Formula  Symmetry  Functional  Elastic modulus c11 [GPa]  Elastic modulus c12 [GPa]  Elastic modulus c13 [GPa]  Elastic modulus c22 [GPa]  Elastic modulus c23 [GPa]  Elastic modulus c33 [GPa]
Ba2Pt6GaSn  C2/m  r2SCAN  134  77.8  74.8  151  69.9  147